First-principles data

| Crystal | Space group | Functional | Remark | Total magnetic moment [μB per formula unit] |
|---|---|---|---|---|
| O1 Zr2 | P312, #149 | DFT-r2SCAN | - | 0.00 |
| monoclinic double perovskite Sr$_{2}$YbNbO$_{6}$ | - | r²SCAN0 | in its own antiferromagnetic order | 0.00 |
| CsNiPaTe3 | P21/m | r²SCAN+rVV10 | - | 0.08 |
| Br2 Cu1 H4 O4 Pb2 | P4mm, #99 | PBE+U | another spin order may be lower | 1.00 |
| Fe2 O14 Pb3 Si4 | P321, #150 | DFT-r2SCAN | - | 0.00 |
| Mn1 Nb1 Se4 | C2/m, #12 | r²SCAN+rVV10 | - | 3.93 |
| Al2 Ni9 V1 | P4/mmm, #123 | DFT-r2SCAN | the magnetic order is undecided | 0.79 |
| BaCa7Mn15BeP16 | P3m1 | DFT-HSE06 | - | 5.00 |
| Pb3 Pd1 Tl4 | I4/m, #87 | DFT-r2SCAN | - | 0.00 |
| Mg1 Na1 Sb1 | P4/nmm, #129 | DFT-HSE06 | - | 0.00 |
| xenotime-type LuPO$_{4}$ | - | DFT-PBE | - | 0.00 |
| Co4 Cu4 Mn1 Ni1 Pt2 | I4/mmm, #139 | SOGGA11 | another spin order may be lower | 11.77 |
| Co1 Ge1 Zr1 | Pnma, #62 | DFT-PBE | - | 0.00 |
| Ga1 I5 Pb2 | P3m1, #156 | rev-vdW-DF2 | - | 0.00 |
| Ag1 Ta2 Te4 | Pm, #6 | r²SCAN+rVV10 | - | 0.00 |
| Li4Ca3O5 | R-3m | BEEF-vdW | - | 0.00 |